- ScPd2Ge3 (scandium palladium germanide) [No. 139]: DFT (r2SCAN) worst-axis resistivity scaling figure of merit ρ0 × λ 87.7 ×10⁻¹⁶ Ω m²
- Sc2Ru5AlB2 (scandium ruthenium aluminum boride) [No. 127]: DFT (r2SCAN) worst-axis resistivity scaling figure of merit ρ0 × λ 21.8 ×10⁻¹⁶ Ω m²